At the HSE level, Ga$_{7}$Ag (No. 225) shows a volume of the conventional unit cell (32 atoms) of 580.9 Å³ and a volume per atom of 18.15 Å³.

At the r²SCAN level, Nb$_{4}$Sr$_{5}$O$_{15}$ (No. 165) shows a conventional cell volume (48 atoms) of 639.4 Å³.

According to PET-OMat-S (machine-learned potential), Sn4SSeTe2 (Pmm2) has a cell volume of 238.4 Å³ and a number of formula units Z of 1.

According to PET-OMat-S (machine-learned potential), Fe (No. 225) has a conventional cell volume (4 atoms) of 41.31 Å³ and a volume per atom of 10.33 Å³.

According to HSE06+D3, Ca$_{2}$SCl$_{2}$ (No. 164) has a volume of the unit cell of 130.9 Å³ and a number of atoms in the cell of 5.

At the DFT-LDA level, VCoSr$_{2}$O$_{6}$ (No. 225) shows a cell volume V (Z = 4) of 413.8 Å³ and a volume per atom of 10.35 Å³.

According to r²SCAN, kagome Sn$_{2}$Fe$_{3}$ has a volume of the unit cell (hexagonal axes, Z = 6) of 492.6 Å³.

At the r²SCAN level, PbK$_{2}$Se$_{2}$O$_{8}$ (No. 166) shows a unit cell volume (hexagonal axes) of 595.1 Å³, a number of formula units Z of 3 and a volume per atom of 15.26 Å³.

According to GGA-PBEsol, AlGa$_{4}$P$_{5}$ (No. 160) has a unit cell volume (hexagonal axes) of 605.5 Å³ and a number of formula units Z of 3.

At the PBEsol+D3(BJ) level, AlBP$_{2}$ (No. 115) shows a volume of the conventional unit cell of 61.39 Å³ and a number of atoms in the cell of 4.

According to PET-OMat-S (machine-learned potential), Al$_{2}$LuSi$_{2}$ (No. 164) has a unit-cell volume of 97.53 Å³, a number of formula units Z of 1 and a volume per atom of 19.51 Å³.

At the MS1 level, WC (P63/mmc) shows a unit cell volume of 41.75 Å³ and a number of atoms in the cell of 4.

According to HSE, InAgAuSn (No. 119) has a unit cell volume (Z = 2) of 169.0 Å³.

According to GGA-PBEsol, PdSrP$_{6}$ (No. 12) has a unit-cell volume of 328.1 Å³, a number of formula units Z of 2 and a volume per atom of 20.50 Å³.

At the GGA-PBE level, bcc V shows a unit cell volume of 26.97 Å³ and a number of atoms in the cell of 2.

According to r²SCAN, CaInO$_{4}$B (No. 62) has a conventional cell volume of 337.7 Å³ and a number of formula units Z of 4.